1. Ti3V in Cmcm: r2SCAN, from the Fermi surface directionally averaged Drude plasma energy 3.08 eV